## ferruccite (sodium tetrafluoroborate) in Cmcm, No. 63
HSE06 results
unit cell volume: 295.7 Å³
number of atoms in the cell: 24

## Tl6NI3 in Fm-3m, No. 225
GGA-PBEsol results
volume of the conventional unit cell: 1568 Å³
number of formula units Z: 4

## NiIr2Si2 in C2/m, No. 12
BEEF-vdW results
cell volume V: 138.3 Å³
number of atoms in the cell: 10

## Cu5Al6 in Immm
r2SCAN+rVV10 results
volume of the conventional unit cell: 297.7 Å³
number of formula units Z: 2

## MgScPtAu in F-43m, No. 216
PET-MAD-S 1.6 (machine-learned potential) results
volume of the conventional unit cell (Z = 4): 281.8 Å³
volume per atom: 17.62 Å³

## ordered ZnSn0.5Si0.5SbP in P1, No. 1
LDA results
unit-cell volume (8 atoms): 189.4 Å³

## Cd2PtAg in P4/mmm, No. 123
optB88-vdW results
volume of the unit cell (4 atoms): 73.60 Å³

## Cd2OSe in I-42d, No. 122
r²SCAN results
unit cell volume (16 atoms): 344.9 Å³
volume per atom: 21.55 Å³

## Sb2SSeTe in R3m, No. 160
LDA results
unit cell volume (hexagonal axes): 397.3 Å³
number of atoms in the cell: 15
volume per atom: 26.48 Å³

## CaLaPTe in R3m, No. 160
PET-OMAD-S (machine-learned potential) results
volume of the conventional unit cell (hexagonal axes): 347.9 Å³
number of atoms in the cell: 12
volume per atom: 28.99 Å³

## Ti8Pt8Si7Sb in F-43m
r²SCAN results
volume of the conventional unit cell (Z = 4): 1653 Å³
volume per atom: 17.22 Å³

## SnGe2Te3 in I4/mmm, No. 139
SevenNet-0 (machine-learned potential) results
unit cell volume (Z = 2): 347.8 Å³
volume per atom: 28.98 Å³

## gallium antimonate in P2_1/c, No. 14
r2SCAN+rVV10 results
conventional cell volume: 128.9 Å³
number of atoms in the cell: 12
volume per atom: 10.74 Å³

## ZrSnSi2Se6 in C2, No. 5
r2SCAN+rVV10 results
conventional cell volume (20 atoms): 528.2 Å³

## corundum vanadium sesquioxide in R-3c, No. 167
GGA-PBEsol results
unit cell volume (hexagonal axes, Z = 6): 280.9 Å³

## B3As2Sb in I-4m2, No. 119
GGA-PBEsol results
cell volume V (12 atoms): 180.1 Å³
volume per atom: 15.01 Å³

## PtSiC in F-43m, No. 216
PET-OMat-S (machine-learned potential) results
cell volume V: 164.8 Å³
number of atoms in the cell: 12
volume per atom: 13.74 Å³

## NaSr4N2I3 in P-6m2, No. 187
r²SCAN results
conventional cell volume (10 atoms): 280.7 Å³
volume per atom: 28.07 Å³

## NiRuGa2 in Fm-3m, No. 225
GGA-PBE results
unit cell volume (16 atoms): 211.7 Å³

## Ca2Ru2Zn in Immm, No. 71
rev-vdW-DF2 results
volume of the conventional unit cell: 206.4 Å³
number of formula units Z: 2

## In6Bi3Te2Se in C2/m
HSE06 results
unit cell volume (24 atoms): 704.4 Å³
volume per atom: 29.35 Å³

## HfTaAg in P4/nmm
GGA-PBEsol results
volume of the unit cell: 110.1 Å³
number of atoms in the cell: 6

## NaAgB2Se4 in I422, No. 97
GGA-PBEsol results
conventional cell volume (Z = 2): 290.0 Å³

## AgBS2 in I-42d, No. 122
LDA results
unit cell volume (Z = 4): 244.4 Å³

## Hf2Se3Te in P3m1, No. 156
HSE06+D3(BJ) results
volume of the conventional unit cell: 148.7 Å³
number of formula units Z: 1
volume per atom: 24.79 Å³

## Hg4Se3Te in Cm, No. 8
r²SCAN results
unit cell volume: 495.8 Å³
number of formula units Z: 2

## hcp yttrium
r²SCAN results
unit-cell volume: 66.80 Å³
number of atoms in the cell: 2

## TiAlNb5Ru7 in Amm2, No. 38
PET-OMat-S (machine-learned potential) results
unit-cell volume (28 atoms): 436.2 Å³

## LaMnC in P4_2/mmc, No. 131
GGA-PBE results
unit cell volume: 112.0 Å³
number of formula units Z: 2
volume per atom: 18.66 Å³

## WGe in P-6m2, No. 187
r²SCAN results
unit cell volume (Z = 1): 31.76 Å³

## spinel cadmium indate
r²SCAN results
unit cell volume (Z = 8): 779.0 Å³

## In2Zr6N3S6 in R-3, No. 148
r²SCAN results
unit cell volume (hexagonal axes): 1025 Å³
number of formula units Z: 3
volume per atom: 20.09 Å³